compound & space group & case & functional & magnetic-ion PDOS normalized to the total DOS at the poorer DMFT gap edge (0 when the gap is absent or determined by a wide band) [%] \\
\hline
FeNi$_{2}$Al$_{3}$ & P$\bar{3}$m1 & double counting: fixed, kelvin: 600 & PBEsol+DMFT at 600 K with a fixed double counting & 0.0 \\
KRhO$_{3}$ & Pm$\bar{3}$m & j: 0.2, double counting: following, kelvin: 600 & PBEsol+DMFT at 600 K with J = 0.2 eV & 0.0 \\
AuBe5-type ZrNi$_{5}$ & F$\bar{4}$3m & - & PBEsol+DMFT at 600 K with a fixed double counting & 0.0 \\
V$_{3}$Mn$_{6}$AlSi$_{2}$ & Immm & double counting: fixed, kelvin: 600 & PBEsol+DMFT at 600 K with a fixed double counting & 0.0 \\
Li$_{2}$NiMn$_{3}$O$_{8}$ & R$\bar{3}$m & double counting: following, kelvin: 600 & PBEsol+DMFT at 600 K & 17 \\
LaCu$_{3}$Ga$_{4}$O$_{12}$ & C2/m & double counting: fixed, kelvin: 600 & PBEsol+DMFT at 600 K with a fixed double counting & 0.0 \\
2H-barium cobaltate & - & u: 11.0, double counting: following, kelvin: 600 & PBEsol+DMFT at 600 K with U = 11 eV & 0.0 \\
FeB-type manganese monoboride & - & double counting: fixed, kelvin: 600 & PBEsol+DMFT at 600 K with a fixed double counting & 0.0 \\